First-principles data

* defect chalcopyrite ZnGa2Te4 in I-4, Mg on Ga's site, site 2c at 0 0.5 0.25, in the growth that favours it most: r²SCAN+rVV10 with HSE06 band edges formation energy with Fermi level at valence band top (charge 0) 1.08 eV, formation energy with Fermi level at valence band top (charge -1) 1.13 eV
* Ba2NdSbO6 in R-3, Mg_Nd, in the growth that favours it most: r²SCAN with HSE06 band edges (remark: further charges may be stable) formation energy with Fermi level at valence band top (charge 0) 1.33 eV, formation energy with Fermi level at valence band top (charge -1) 2.30 eV